Computed values

When Ba2CuIrO6 in I4/m is calculated with DFT-r2SCAN (remark: without LO-TO splitting), the highest optical phonon frequency at Γ is 710 cm-1.
We ran HSE06+D3(BJ) on BiSb2Te3 in P-3m1 (remark: doubtful: it includes the strain energy of another functional's geometry) and found that its ΔHf is -0.12 eV atom⁻¹.
We ran r2SCAN+rVV10 shifted to the HSE06 gap on ZnBeTe2 in Cm and found that its n∞ is 2.66, its optical permittivity ε_opt is 7.06, its index of refraction n for 589 nm light is 2.84, its optical birefringence (λ → ∞) is 0.038, its refractive-index anisotropy at 589 nm is 0.047 and its direct absorption onset at α = 1 μm⁻¹ is 3.12 eV.
When Li3Mn2TiSe6 in C2/m is calculated with DFT-r2SCAN, the DOS at the Fermi level is 0.33 per eV per atom.
When Ca4SnP in P4/mmm is calculated with MS2, the mean density of states in a window of roughly ±0.2 eV centred on EF is 0.414 states/eV per atom.
We ran DFT-r2SCAN on Ag5PS4Cl2 in Amm2 (remark: signs depend on the cell's orientation) and found that its piezoelectric tensor component e15 is -0.23 C m⁻², its piezoelectric tensor component e24 is -0.45 C m⁻², its piezoelectric tensor component e31 is 0.05 C m⁻², its piezoelectric tensor component e32 is -0.41 C m⁻² and its piezoelectric tensor component e33 is -0.13 C m⁻².
When Ba3Ru2P4 in C2/m is calculated with DFT-r2SCAN, the magnetic moment per atom is 0.00 μ_B/atom.
When SrPt3P in P4mm is calculated with DFT-r2SCAN, the Pt 5d PDOS per atom integrated over occupied states is 9.0, the centroid of the occupied Pt 5d PDOS (EF = 0) is -3.60 eV, the P 3p PDOS per atom integrated over occupied states is 3.6 and the centroid of the occupied P 3p PDOS (EF = 0) is -5.64 eV.
We ran HSE06 with spin–orbit coupling on negative charge carriers (e⁻) in TiS in P-6m2 and found that its S at carrier concentration 1e+18 cm⁻³ and T = 300 K is 6 μV K⁻¹, its S at carrier concentration 1e+19 cm⁻³ and T = 300 K is 6 μV K⁻¹, its S at carrier concentration 1e+20 cm⁻³ and T = 300 K is 3 μV K⁻¹ and its S at carrier concentration 1e+21 cm⁻³ and T = 300 K is -7 μV K⁻¹.
When YScAs2 in R-3m is calculated with DFT-r2SCAN, the imaginary part of the interband dielectric function at 3 eV is 11 and the imaginary part of the interband dielectric function at 5 eV is 8.2.
We ran DFT-r2SCAN on Ti2CoGa3 in P63/mmc and found that its Ti 3d projected DOS at the Fermi level (states/eV per Ti atom) is 0.65, its Co 3d projected DOS at the Fermi level (states/eV per Co atom) is 0.57, its Ga 4s projected DOS at the Fermi level (states/eV per Ga atom) is 0.014 and its Ga 4p projected DOS at the Fermi level (states/eV per Ga atom) is 0.11.
When Mn5Co6Ga in Cmmm is calculated with DFT-r2SCAN, the calculated band-gap energy is 0.00 eV.
When HoB12 in Fm-3m is calculated with DFT-r2SCAN, the imaginary part of the interband dielectric function at 0.5 eV is 6.4, the imaginary part of the interband dielectric function at 0.75 eV is 6.2, the imaginary part of the interband dielectric function at 1 eV is 6.0, the imaginary part of the interband dielectric function at 1.25 eV is 2.4, the imaginary part of the interband dielectric function at 1.5 eV is 1.3 and the imaginary part of the interband dielectric function at 2 eV is 5.4.
We ran r2SCAN with HSE06 band edges on an Al-on-Zn antisite (Al_Zn) in ZnAlON in Pmc21 (reservoirs: phases into which the host would decompose) and found that its formation energy at the VBM for charge state +1 is -1.58 eV and its formation energy at the VBM for charge state 0 is 1.82 eV.
We ran r2SCAN+rVV10 with HSE06 band edges on an interstitial H atom (H_i) in Bi2TeS2 in R3m (under the most favorable growth conditions for the defect) and found that its formation energy at the VBM for charge state +1 is 0.15 eV, its formation energy at the VBM for charge state 0 is 1.31 eV and its formation energy at the VBM for charge state -1 is 2.55 eV.
When MnCoNi14 in Amm2 is calculated with DFT-PBEsol, the volume per atom is 10.5 Å³ per atom.
We ran r2SCAN+rVV10 shifted to the HSE06 gap on Y2Br5 in P21/m and found that its calculated absorption onset energy minus bandgap is 0.14 eV, its direct absorption onset at α = 10 μm⁻¹ is 1.92 eV, its absorption coefficient at 589 nm from direct transitions is 3.8 per μm and its ideal solar cell efficiency for a 0.5 μm thick absorber with direct absorption only is 27.3 %.
We ran r2SCAN+rVV10 on Fr2NaAlP2 in Ibam and found that its energy above the hull (EAH) is 0.0 meV atom⁻¹, its D_calc is 5.19 g/cm^3 and its formation enthalpy with spin-orbit coupling is -0.684 eV atom⁻¹.
We ran DFT-HSE06 on Na2O in Fm-3m and found that its calculated minimum direct band gap is 3.42 eV.
When La2Pt6Zn in P-3m1 is calculated with DFT-r2SCAN, the second-order elastic constant C11 is 243 GPa, the second-order elastic constant C12 is 107 GPa, the second-order elastic constant C13 is 118 GPa, the second-order elastic constant C33 is 187 GPa, the second-order elastic constant C44 is 25.6 GPa and the second-order elastic constant C14 is 12.9 GPa.
We ran DFT-PBEsol on CaCd2Zn2Te5 in R3m (uniaxial strain ∥ [0001]: +1.5%, transverse dimensions constant) and found that its lowest zone-center optical phonon frequency (negative if imaginary) is 11.99 cm-1.
When ScTi2Zn6 in P6/mmm is calculated with DFT-r2SCAN, the R at λ = 450 nm is 49 %, the R at λ = 550 nm is 52 %, the R at λ = 633 nm is 51 % and the R at λ = 650 nm is 51 %.
We ran DFT-r2SCAN on TbRe2SiC in Cmcm and found that its ratio of absorption cross-section to particle volume for a small sphere suspended in water at wavelengths of 400 to 700 nm is 16 μm²/μm³ and its ratio of absorption cross-section to particle volume for a small sphere suspended in water at wavelengths of 700 to 1350 nm is 4.9 μm²/μm³.
When Ca2Au2InAl3 in Cm is calculated with DFT-r2SCAN, the ratio of absorption cross-section to particle volume for a small sphere suspended in water at wavelengths of 400 to 700 nm is 12 μm²/μm³ and the ratio of absorption cross-section to particle volume for a small sphere suspended in water at wavelengths of 700 to 1350 nm is 6.4 μm²/μm³.